Simulation summary

When C3 Si2 (Imma) ((010)-plane biaxial strain: +2.4%) is calculated with r²SCAN+D3(BJ), the total energy per atom referenced to zero strain is 23.82 meV per atom and the average in-plane stress (tensile positive) is 13.95 GPa.
We ran r²SCAN with HSE06's shift on melt-quenched amorphous Si43H36N21 (2.066 g/cm3) (remark: a learned potential made the glass; this method failed a lab check: refractive index) and found that its refractive index at a wavelength of 633 nm is 2.401.
We ran DFT-PBEsol on Ir4 La2 Nb3 Ta1 (C222) and found that its frequency of the lowest Γ-point optical mode (negative values denote imaginary frequencies) is 73.11 cm⁻¹.
We ran DFT (r2SCAN) on Ca7Mg2N6 (C2/m) (at 300 K) and found that its single-grain lattice thermal conductivity κ_l (a axis, 100 nm grain) is 2.1 W/mK, its single-grain lattice thermal conductivity κ_l (b axis, 100 nm grain) is 1.8 W/mK and its κ_L along c in a single 100 nm grain is 2.0 W/mK.